{"compound": "Fe3Pt", "space_group": "R-3m", "method": "GGA-PBEsol", "unit cell volume (hexagonal axes) [Å³]": 151.4, "number of atoms in the cell": 12}
{"compound": "cotunnite-type barium hydride", "method": "PET-OMAD-S (machine-learned potential)", "unit-cell volume [Å³]": 212.0, "number of formula units Z": 4}
{"compound": "smithsonite (zinc carbonate)", "space_group": "R-3c", "method": "PBE+D3", "cell volume V (hexagonal axes) [Å³]": 287.4, "number of formula units Z": 6}
{"compound": "CsSnF3", "space_group": "R3m", "method": "r²SCAN", "conventional cell volume (hexagonal axes) [Å³]": 342.6, "number of atoms in the cell": 15}
{"compound": "BrCl4IRb2S", "space_group": "I4mm", "method": "PBEsol+D3", "volume of the conventional unit cell (18 atoms) [Å³]": 509.1, "volume per atom [Å³]": 28.29}
{"compound": "AlCu", "space_group": "Pm-3m", "method": "optB88-vdW", "unit cell volume (2 atoms) [Å³]": 27.15}
{"compound": "WS2O", "space_group": "P4/mmm", "method": "vdW-DF-C09", "conventional cell volume [Å³]": 82.94, "number of atoms in the cell": 4}
{"compound": "SSeSn", "space_group": "P21/m", "method": "PET-OMAD-S+D3(BJ) (machine-learned potential)", "conventional cell volume (12 atoms) [Å³]": 268.8}
{"compound": "Ba2GeO3Sc2", "space_group": "P4/nmm", "method": "r²SCAN", "unit cell volume [Å³]": 320.5, "number of atoms in the cell": 16}
{"compound": "Au2CuMn3Sn2", "space_group": "Amm2", "method": "MACE-MPA-0 (machine-learned potential)", "unit cell volume [Å³]": 270.3, "number of atoms in the cell": 16, "volume per atom [Å³]": 16.90}
{"compound": "Mo2V", "space_group": "I4/mmm", "method": "r²SCAN", "conventional cell volume [Å³]": 88.59, "number of formula units Z": 2}
{"compound": "B2Na3NbO12Ta2", "space_group": "Amm2", "method": "GGA-PBEsol", "unit cell volume (Z = 2) [Å³]": 508.2}